Calculated properties

GGA-PBEsol predicts that KLiGa2S4 (space group I-4) has a total (electronic + ionic) dielectric constant of 9.8.
r2SCAN and HSE06 gives CaCuMgF6 (space group P-31c) a total (electronic + ionic) dielectric constant of 5.9.
r²SCAN predicts that BiNiTm (space group F-43m, no. 216) has a total (electronic + ionic) dielectric constant of 23.0.
In the lab, LiIO3 (P63) shows a static permittivity of 6.6 (for longitudinal-wave transducer element). r2SCAN0 predicts that lithium iodate (space group P6_3, no. 173) has a total (electronic + ionic) dielectric constant of 7.0.